Simulation summary

cubic ordered RbBr0.75Cl0.25 (Pm-3m, no. 221); r2SCAN+rVV10; Rb–Br nearest-neighbor distance 3.39 Å; Rb–Cl nearest-neighbor distance 3.39 Å
trigonal NaLiTa2S4 (P-3m1, no. 164); HSE06; stiffness matrix element C13 39.40 GPa; stiffness matrix element C33 149.0 GPa; stiffness matrix element C44 47.71 GPa; isotropic Poisson ratio (VRH) 0.224; vL (polycrystal) 5.147 km/s; transverse acoustic velocity vT in polycrystalline form 3.072 km/s
tetragonal RbBaNpS4 (I4mm, no. 107); r2SCAN+rVV10; electron effective mass m* 6.40 m_0
metacinnabar (mercury sulfide); HSE06+D3; formation enthalpy -0.24 eV atom⁻¹; vs measured: formation enthalpy = -0.278 eV/atom (black, cubic)
MoSi2(001) deposited on Rb2HgO2(001); r2SCAN+rVV10 with HSE06 band edges (remark: this method failed a lab check: a barrier's change between two metals on one substrate); Schottky barrier height for electrons 2.67 eV; Schottky barrier height for holes 0.72 eV
monoclinic CuMnInSe3 (Cm, no. 8); r2SCAN+rVV10; formation enthalpy -0.64 eV atom⁻¹
tetragonal YbAl2Cl8 (I41/acd, no. 142); r2SCAN+rVV10; shear modulus 2.8 GPa; modulus of elasticity 7.9 GPa; negative ratio of transverse to axial strain 0.42; ρ_calc 2.76 g/cc; bulk modulus −V(∂P/∂V) 16.0 GPa; A^U 1.1
orthorhombic CaMg6In6 (Immm, no. 71); r2SCAN; density of states at the Fermi level 0.31 per eV per atom